Computed values

formula & space group & system & functional & remark & result \\
\hline
Ca5Se4Te & I4/m & - & WC & - & ΔE_f -1.96 eV per atom \\
tetragonal Ni4Ti2ZrSb4 & I-42m, tetragonal & - & r2SCAN meta-GGA & - & bulk elastic modulus 122 GPa \\
trigonal Ca3SeS2 & P-3m1, trigonal & selenium-site vacancy & DD-RSH-CAM & further charges may be stable & (2+/+) charge transition level above the VBM 1.98 eV; (2+/+) charge transition level below the CBM 1.86 eV; (+/0) charge transition level above the VBM 2.99 eV; (+/0) charge transition level below the CBM 0.85 eV \\
tetragonal Sn2MgLa2 & P4/mbm, tetragonal & - & r2SCAN meta-GGA & - & reflectance (λ = 450 nm) 49 %; reflectance (λ = 550 nm) 48 %; reflectance (λ = 633 nm) 51 %; reflectance (λ = 650 nm) 51 % \\
hexagonal Fe2BaH6 & P6/mmm, hexagonal & - & r2SCAN meta-GGA & the magnetic order is undecided & maximum local moment m_max 2.26 μB \\
monoclinic C12H11N3O5 & P2_1, monoclinic & - & r2SCAN+rVV10 shifted to the HSE06 gap & - & static refractive index n(0) 1.83; clamped-ion dielectric permittivity ε(∞) 3.33; real refractive index (589 nm) 1.90; optical birefringence (λ → ∞) 0.187; birefringence at 589 nm 0.202; Abbe's number 12 \\
Im-3m tantalum (110) deposited on Pnnm nickel diantimonide (110) & - & - & r2SCAN+rVV10 & - & work of interfacial separation 3.41 J/m^2; shortest interatomic distance across the interface 2.56 Å; contact potential 0.19 eV \\
monoclinic Y4GeSbSe2 & P2/m, monoclinic & - & r2SCAN+rVV10 & - & 11 component of the elastic stiffness tensor in Voigt notation 131 GPa; 12 component of the elastic stiffness tensor in Voigt notation 37.4 GPa; 13 component of the elastic stiffness tensor in Voigt notation 48.4 GPa; 22 component of the elastic stiffness tensor in Voigt notation 135 GPa; 23 component of the elastic stiffness tensor in Voigt notation 50.8 GPa; 33 component of the elastic stiffness tensor in Voigt notation 122 GPa \\